Simulation summary

| formula | space group | method | result |
|---|---|---|---|
| monoclinic Y3AlSi6N8O6 | Cm | MACE-MPA-0 (machine-learned potential) | volume of the conventional unit cell 561.8 Å³; number of atoms in the cell 48; volume per atom 11.71 Å³ |
| monoclinic LiZnBeAlS4 | Pc | r2SCAN | volume of the conventional unit cell (Z = 2) 290.7 Å³ |
| RbCdP | P-6m2 | LDA | volume of the conventional unit cell 83.04 Å³; number of atoms in the cell 3 |
| Hf2MnCo3 | R-3m | PBEsol | volume of the unit cell (hexagonal axes) 238.2 Å³; number of formula units Z 3 |
| rhombohedral LiAl2O3F | R-3m | r2SCAN | cell volume (hexagonal axes, Z = 6) 386.8 Å³ |
| NbMo7 | Im-3m | PBE | volume of the unit cell 255.8 Å³; number of formula units Z 2; volume per atom 15.99 Å³ |
| orthorhombic CoPtPdNi | Pmmm | EAM (force field) | unit cell volume 51.46 Å³; number of formula units Z 1 |
| orthorhombic Cr3Co | Cmcm | PET-OMat-S (machine-learned potential) | volume of the unit cell (16 atoms) 183.2 Å³ |
| tetragonal Cu2NF | P-4m2 | PET-MAD-S 1.6 (machine-learned potential) | unit cell volume 45.91 Å³; number of formula units Z 1; volume per atom 11.48 Å³ |
| tetragonal Sr2ZnAl7 | P-4m2 | PBEsol | unit cell volume 213.6 Å³; number of atoms in the cell 10 |
| tetragonal CH4N2Se | P4/nmm | rev-vdW-DF2 | conventional cell volume 191.7 Å³; number of atoms in the cell 16 |
| orthorhombic Rb2PdSSe | Imm2 | LDA | conventional cell volume (10 atoms) 259.2 Å³ |
| tetragonal BaMgAu | P4/nmm | PBEsol | unit cell volume 172.5 Å³; number of atoms in the cell 6; volume per atom 28.74 Å³ |
| FeIrAl2 | P4/mmm | r2SCAN | volume of the conventional unit cell (4 atoms) 52.16 Å³; volume per atom 13.04 Å³ |
| orthorhombic PbSrTi2O6 | Amm2 | revPBE | cell volume 281.0 Å³; number of atoms in the cell 20; volume per atom 14.05 Å³ |
| orthorhombic Au4MnGa | Cmmm | HSE12 | volume of the conventional unit cell (12 atoms) 204.0 Å³; volume per atom 17.00 Å³ |
| tetragonal SnMgS2 | P4mm | rev-vdW-DF2 | unit cell volume 97.74 Å³; number of atoms in the cell 4; volume per atom 24.44 Å³ |
| BaTiS3 | Cmc21 | r2SCAN | cell volume V 467.8 Å³; number of formula units Z 4 |
| monoclinic BaCaZr2O6 | Pm | LDA | volume of the unit cell 141.1 Å³; number of formula units Z 1 |
| rhombohedral AlTe | R3m | rev-vdW-DF2 | cell volume (hexagonal axes) 376.3 Å³; number of atoms in the cell 12 |
| Np2Se5 | P42/nmc | r2SCAN | conventional cell volume 329.1 Å³; number of atoms in the cell 14; volume per atom 23.51 Å³ |
| monoclinic CeSbBr6 | C2/m | r2SCAN+rVV10 | unit cell volume (16 atoms) 556.0 Å³ |
| orthorhombic Ba2HOI | Cmme | r2SCAN+rVV10 | conventional cell volume (Z = 4) 560.6 Å³ |
| tetragonal Tm2Au2Sn | P42/mnm | r2SCAN | unit cell volume (Z = 4) 445.0 Å³ |
| FeSi-type AuBe | - | PBE | volume of the conventional unit cell (8 atoms) 104.7 Å³; volume per atom 13.09 Å³ |
| Pt2Bi | P4/nmm | PBE | volume of the unit cell 120.3 Å³; number of formula units Z 2 |
| tetragonal YTiSi | P4/nmm | PBEsol | unit cell volume (6 atoms) 119.7 Å³ |
| tetragonal ordered TiIn0.2Al0.8 | P4/mmm | PET-MAD-S 1.6 (machine-learned potential) | unit-cell volume (10 atoms) 166.9 Å³; volume per atom 16.69 Å³ |
| monoclinic AgAu3TeSe | Cm | rVV10 | conventional cell volume (12 atoms) 318.8 Å³ |
| hexagonal TaFeAs | P-62m | PBEsol | cell volume (Z = 3) 122.6 Å³ |
| Ti8C2N | C2/m | r2SCAN | unit cell volume (Z = 2) 305.1 Å³; volume per atom 13.87 Å³ |
| CrB-type YCo | Cmcm | MACE-MPA-0 (machine-learned potential) | volume of the unit cell (Z = 4) 163.5 Å³; volume per atom 20.43 Å³ |